Simulation summary

ordered Li2Se0.25S0.75 (Pm-3m, no. 221) | revPBE (remark: doubtful: it includes the strain energy of another functional's geometry) | Li2S–Li2Se mixing energy (Fm-3m endmembers as reference): 5.270 meV/atom